First-principles data

## Pd2GeSi (Pmn21)
DFT (PBE) results
volume of the unit cell: 126.5 Å³
number of atoms in the cell: 8
volume per atom: 15.81 Å³

## HfAg₂BeS₄ (I4̄2m, #121)
r2SCAN meta-GGA results
volume of the unit cell (16 atoms): 338.5 Å³

## Sc2AlO3(BO3) (P21/m)
DFT (PBEsol) results
cell volume V: 223.0 Å³
number of formula units Z: 2

## Cd₂PCl (R3m, #160)
DFT (PBEsol) results
unit cell volume (hexagonal axes): 326.2 Å³
number of formula units Z: 3

## SrMgRhCu (R3m)
r2SCAN meta-GGA results
conventional cell volume (hexagonal axes, Z = 3): 271.6 Å³

## AlCo₃Fe₄ (Im3̄m, #229)
r2SCAN meta-GGA results
conventional cell volume (Z = 2): 189.0 Å³

## L12 trititanium aluminide
r2SCAN meta-GGA results
conventional cell volume: 66.36 Å³
number of formula units Z: 1

## InScCl₄Br₂ (C2, #5)
r2SCAN+D3(BJ) results
cell volume (16 atoms): 445.5 Å³
volume per atom: 27.84 Å³

## double perovskite NbScBa₂O₆
DFT (PBE) results
unit cell volume: 571.1 Å³
number of atoms in the cell: 40

## WTaS₃Te (Cm, #8)
rVV10 results
unit cell volume: 255.3 Å³
number of formula units Z: 2

## KLaO2 (P63/mmc)
DFT (PBEsol) results
cell volume: 146.0 Å³
number of formula units Z: 2

## Ni₃Zn₂O₆ (C2/m, #12)
r2SCAN+rVV10 results
unit cell volume (22 atoms): 212.1 Å³
volume per atom: 9.640 Å³